First-principles data

When Fm-3m SrTe(100) on I4/mmm Ba2HfS4(001) is calculated with r2SCAN+rVV10, the W_sep is 0.95 J/m2, the shortest film–substrate distance is 2.96 angstrom and the interfacial dipole is 0.90 eV.
When two-layer HgI2 is calculated with r2SCAN+rVV10, the work of separation W_sep is 0.212 J/m2, the in-plane interlayer spring constant per unit area (k∥) is 14.6 GPa/nm and the van der Waals gap (nucleus to nucleus) is 2.76 angstrom.
When Pm-3m SmRh(110) on Cmcm HfGe2(010) is calculated with r2SCAN+rVV10, the W_sep is 2.71 J/m2, the shortest film–substrate distance is 2.50 angstrom and the contact potential Vc is -1.74 eV.
We ran r2SCAN+rVV10 on cubic TiIr3(100) grown on TiSi2(010) (Cmcm) and found that its W_sep is 5.43 J/m2, its shortest film–substrate distance is 2.32 angstrom and its contact potential Vc is -0.13 eV.
We ran r2SCAN+rVV10 on the Tl(0001)/Ga2O3(100) (β-gallia structure) interface (remark: this method failed a lab check: a work of adhesion's change between two substrates) and found that its W_sep is 0.54 J/m2, its Wad (capped at 2γ_metal) is 0.54 J/m2 and its contact angle θ is 82 deg.
We ran r2SCAN+rVV10 on P-6m2 WN(0001) on P63/mcm Ti5Si3(0001) and found that its W_sep is 5.98 J/m2, its shortest film–substrate distance is 2.55 angstrom and its contact potential Vc is 0.92 eV.
We ran r2SCAN+rVV10 on the Tl(0001)/TaN-terminated Ta2N(−12−11) (ε-Fe2N type) interface and found that its W_sep is 1.72 J/m2, its Wad (capped at 2γ_metal) is 0.938 J/m2, its contact angle θ is 0 deg and its interface distance d_int is 2.46 angstrom.
When the Ni(111)/Ti-terminated TiB2(0001) (aluminium diboride type) interface is calculated with r2SCAN+rVV10 (remark: this method failed its lab check), the W_sep is 5.49 J/m2, the Wad (capped at 2γ_metal) is 4.94 J/m2 and the contact angle θ is 0 deg.
We ran r2SCAN+rVV10 on monoclinic ZrSe3(001) grown on trigonal BaSb2O6(10-11) and found that its W_sep is 0.339 J/m2, its shortest film–substrate distance is 3.03 angstrom and its interfacial dipole is -0.631 eV.
We ran r2SCAN+rVV10 on P-3m1 Ta2C(0001) on Pbcn CaNb2O6(010) (remark: this method failed a lab check: work of separation) and found that its W_sep is 2.50 J/m2.
When I41/a ZrGeO4(001) on Pmc21 ScAlN2(010) [wurtzite (10-10)] is calculated with r2SCAN+rVV10, the W_sep is 1.74 J/m2, the shortest film–substrate distance is 2.05 angstrom and the interfacial dipole is 1.67 eV.
We ran r2SCAN+rVV10 on fcc Pt(110) grown on cubic SiGe(110) (remark: this method failed a lab check: work of separation) and found that its W_sep is 5.07 J/m2.